Computed values

r2SCAN+rVV10 gives AlLa2NiO6 in #12 (remark: doubtful: the cell and its end members may not have kept one structure) an energy of mixing ΔE_mix (reference states: LaNiO3 and LaAlO3, both in space group Imma) of 24.78 meV per atom.